Calculations on SrInSnH (P3m1) with AM05 yield a cell volume of 96.14 Å³, a number of atoms in the cell of 4 and a volume per atom of 24.04 Å³. Calculations on Rh5V3Ba (#63) with DFT-r2SCAN yield a cell volume (Z = 8) of 1287 Å³. Calculations on CuSbTe (#62) with DFT-PBEsol yield a unit-cell volume (Z = 4) of 332.3 Å³ and a volume per atom of 27.69 Å³. With DFT-r2SCAN, we obtain for Au2Sr (#74) a cell volume V (Z = 4) of 296.4 Å³. Calculations on PtFe4 (#166) with EAM (force field) yield a volume of the unit cell (hexagonal axes) of 173.0 Å³ and a number of atoms in the cell of 15. Calculations on AlSiO3 (#162) with DFT-r2SCAN yield a cell volume of 112.9 Å³ and a number of formula units Z of 2. With HSEsol, we obtain for Ta3Te (#223) a unit cell volume of 142.4 Å³ and a number of atoms in the cell of 8. Calculations on MgSiO3 post-perovskite with PBEsol+D3(BJ) yield a unit cell volume of 161.8 Å³, a number of formula units Z of 4 and a volume per atom of 8.090 Å³. With DFT-r2SCAN, we obtain for Pt5CuSe8 (#216) a unit-cell volume of 1160 Å³ and a number of formula units Z of 4. With DFT-r2SCAN, we obtain for WIn4O5 (#14) a unit cell volume of 1324 Å³ and a number of atoms in the cell of 80. With PET-OMAD-S (machine-learned potential), we obtain for MoW2S9 (#65) a unit-cell volume of 647.7 Å³ and a number of formula units Z of 2. Calculations on AuFr4Br3 (#65) with r²SCAN+rVV10 yield a unit cell volume of 789.3 Å³ and a number of atoms in the cell of 16. Calculations on NiMo3Te3 (C2/m) with vdW-DF-cx yield a conventional cell volume of 596.4 Å³ and a number of atoms in the cell of 28. With r²SCAN+rVV10, we obtain for CdBa2O3 (#44) a volume of the conventional unit cell of 225.0 Å³ and a number of atoms in the cell of 12. With DFT (LDA), we obtain for Co6MoTa (#123) (remark: doubtful) a unit cell volume (Z = 1) of 88.38 Å³. With DFT-HSE06, we obtain for ZnCd2PbSe4 (#8) a unit-cell volume (Z = 2) of 467.2 Å³. Calculations on Zr2O3Se (#25) with DFT-PBE yield a unit-cell volume (12 atoms) of 219.8 Å³. Calculations on In2Zn3Ba3 (#63) with DFT-r2SCAN yield a unit cell volume (Z = 4) of 997.8 Å³. With r²SCAN+rVV10, we obtain for In2SnSe (I-42d) a conventional cell volume (16 atoms) of 521.0 Å³ and a volume per atom of 32.56 Å³. Calculations on TiNaKO3 (#15) with r²SCAN+rVV10 yield a volume of the conventional unit cell of 336.2 Å³, a number of atoms in the cell of 24 and a volume per atom of 14.01 Å³. With BLYP, we obtain for Fe2BP3O12 (#176) a unit-cell volume (Z = 2) of 447.5 Å³. With SevenNet-0 (machine-learned potential), we obtain for InGa2Al2As5 (I-4m2) a cell volume of 494.8 Å³ and a number of formula units Z of 2. Calculations on rock salt SrSe (#225) with DFT-PBE yield a unit cell volume (Z = 4) of 249.3 Å³. With MS2, we obtain for InScPbCa (#216) a volume of the unit cell (16 atoms) of 415.7 Å³. Calculations on KPdSn (P21/m) with DFT-r2SCAN yield a volume of the unit cell (Z = 2) of 177.7 Å³ and a volume per atom of 29.61 Å³. Calculations on Ge2Sn3ZnO6 (P4mm) with rVV10 yield a conventional cell volume of 202.9 Å³ and a number of formula units Z of 1. With PBE+D3, we obtain for NaBaP3O9 (P212121) a unit cell volume of 790.2 Å³, a number of atoms in the cell of 56 and a volume per atom of 14.11 Å³. Calculations on Fe4SbP (#99) with SevenNet-0 (machine-learned potential) yield a volume of the conventional unit cell of 79.79 Å³ and a number of formula units Z of 1. Calculations on half-Heusler PdTiGe with rSCAN yield a volume of the unit cell (12 atoms) of 206.6 Å³. Calculations on FeZnP2O7 (#1) with DFT-PBEsol yield a cell volume of 123.6 Å³ and a number of atoms in the cell of 11. With DFT-r2SCAN, we obtain for VSi3 (#139) a unit-cell volume (8 atoms) of 101.2 Å³. With DFT-r2SCAN, we obtain for TiHf2N3 (#71) a unit cell volume of 132.5 Å³ and a number of formula units Z of 2.